PET-OMAD-S (machine-learned potential) gives Sn3Si5 [C2/c] a conventional cell volume of 797.3 Å³ and a number of formula units Z of 4.

PET-MAD-S 1.6 (machine-learned potential) predicts that Pd2Y3Zn [P-3m1] has a conventional cell volume (Z = 2) of 260.1 Å³.

GGA-PBEsol gives CrN2Ti [P4/mmm] a conventional cell volume of 35.72 Å³ and a number of formula units Z of 1.

GGA-PBE gives HfN2Ru [P-6m2] a conventional cell volume (4 atoms) of 44.62 Å³.

GGA-PBEsol predicts that CuBi2ReO6 [C2/m] has a conventional cell volume (20 atoms) of 259.9 Å³ and a volume per atom of 12.99 Å³.

GGA-PBEsol predicts that Li3S3SbSe [Cm] has a conventional cell volume of 354.1 Å³, a number of formula units Z of 2 and a volume per atom of 22.13 Å³.

r²SCAN predicts that Ag8Zn [I4/mmm] has a conventional cell volume (Z = 2) of 306.0 Å³ and a volume per atom of 17.00 Å³.

r²SCAN gives AgCs2F6Na [Fm-3m] a conventional cell volume (40 atoms) of 692.8 Å³.

GGA-PBEsol gives HfO4W [Pmmm] a conventional cell volume of 141.8 Å³, a number of atoms in the cell of 12 and a volume per atom of 11.81 Å³.

r2SCANh predicts that BiGdPd [F-43m] has a conventional cell volume of 303.4 Å³, a number of atoms in the cell of 12 and a volume per atom of 25.28 Å³.

HSE gives AlNiTi [P63/mmc] a conventional cell volume of 81.45 Å³, a number of atoms in the cell of 6 and a volume per atom of 13.58 Å³.

SevenNet-l3i5 (machine-learned potential) gives Zr4SiGe7 [Cm] a conventional cell volume of 440.9 Å³ and a number of formula units Z of 2.